Simulation summary

[DFT-PBEsol] CdMn₂NAs (Cmcm): total spin moment = 0.00 μB/formula unit
[r2SCAN+rVV10] Rb₂SnTe₅ (rubidium tin telluride) (I4/mcm): total magnetic moment per formula unit = 0.00 μ_B
[DFT-r2SCAN] La₅Sn intermetallic (Cmmm): magnetic moment = 0.4 μB/formula unit
[r2SCAN+rVV10] MnGe₂Se₄ (R3̄m): total magnetic moment = 0.00 μB/formula unit
[rVV10+SOC] MnCoO₄ (manganese cobalt oxide) (P2₁) (remark: doubtful; another spin order may be lower): net magnetic moment = 2.00 μB per formula unit
[DFT-r2SCAN] FeNiSi₂ (iron nickel silicide) (P4/mmm) (remark: another spin order may be lower): total magnetic moment per formula unit = 1.46 μB
[DFT-r2SCAN] Ho₄RhIn intermetallic (F4̄3m) (remark: 4f moments left out): magnetic moment per formula unit = 0.00 μB
[PBE+U] CaV2B2O7 (R-3c): net moment = 0.00 μB/formula unit
[r2SCAN+rVV10] FeSnSe₃ (iron tin selenide) (I4̄m2): magnetic moment = 0.00 μB per formula unit
[TPSS] Co3Ni (P-6m2): magnetic moment = 5.61 μB/formula unit
[r2SCAN+rVV10] ThP₂S₆ (P4₂/m): total magnetic moment per formula unit = 0.00 μ_B
[DFT-r2SCAN] Na2BeP (P4/nmm): magnetic moment per formula unit = 0.00 μB
[HSEsol] CsScCl3 (P63/mmc): magnetic moment = 0.00 μB/formula unit
[DFT-r2SCAN] BiSbV₂O₈ (Imm2): magnetic moment = 0.00 μB per formula unit
[DFT-r2SCAN] AgCr₂Se₄ (silver chromium selenide) (Fd3̄m): net moment = 5.37 μB/formula unit
[PBE+D3] TiRh (P4/mmm): magnetic moment per formula unit = 0.00 μB